First-principles data

HSE06 run on tetragonal ordered Mg0.25Cd0.25Zn0.5Se (I-42m), neutral Se vacancy finished: vacancy-induced Δμ_tot = 0.00 μB